formula & symmetry & theory & remark & result \\
\hline
orthorhombic Cd$_4$ZnTe$_5$ & No. 44 & bond-order (force field) & - & unit cell volume 652.1 Å³; number of formula units Z 2 \\
orthorhombic Y$_2$B$_3$C & No. 44 & MACE-MPA-0 (machine-learned potential) & - & unit-cell volume (12 atoms) 134.4 Å³; volume per atom 11.20 Å³ \\
monoclinic Co$_3$PtAl$_2$ & No. 8 & HISS & doubtful & volume of the unit cell (Z = 2) 160.5 Å³ \\
Tl2CdF4 & I4/mmm & rev-vdW-DF2 & - & unit cell volume (Z = 2) 269.0 Å³ \\
LiBeAs & P-6m2 & DFT (r2SCAN) & - & unit cell volume (Z = 1) 42.75 Å³; volume per atom 14.25 Å³ \\
AuCu I & - & DFT (PBEsol) & - & unit-cell volume (2 atoms) 28.87 Å³ \\
monoclinic MnScF$_6$ & No. 12 & DFT (r2SCAN) & - & conventional cell volume 597.8 Å³; number of formula units Z 4 \\
Mg5Ag6Ga & Immm & DFT (r2SCAN) & - & conventional cell volume 424.3 Å³; number of atoms in the cell 24 \\
orthorhombic ZnSeO$_3$ & No. 61 & DFT (PBE) & - & cell volume V (Z = 8) 578.4 Å³ \\
tetragonal LiBS$_2$ & No. 122 & rMS-RPBEl & - & volume of the unit cell (16 atoms) 241.6 Å³; volume per atom 15.10 Å³ \\
In3PAsSb & Cm & DFT (PBE) & - & unit cell volume (Z = 4) 737.9 Å³ \\
triclinic GaVO$_3$ & No. 2 & r²SCAN+U & - & unit-cell volume (10 atoms) 108.8 Å³; volume per atom 10.88 Å³ \\